{"formula": "titanium diselenide", "sg": "#227", "xc": "r2SCAN+rVV10", "net moment per formula unit [μB]": 0.00}
{"formula": "CsSn₇Se₈S₆", "sg": "#147", "xc": "r2SCAN+rVV10", "total spin moment [μB per formula unit]": 0.00}
{"formula": "TiWO₂F₆", "sg": "#38", "xc": "r2SCAN+rVV10", "net magnetic moment [μB per formula unit]": 0.00}
{"formula": "Na₂CaMoO₄", "sg": "#31", "xc": "DFT-r2SCAN", "magnetic moment per formula unit [μB]": 0.00}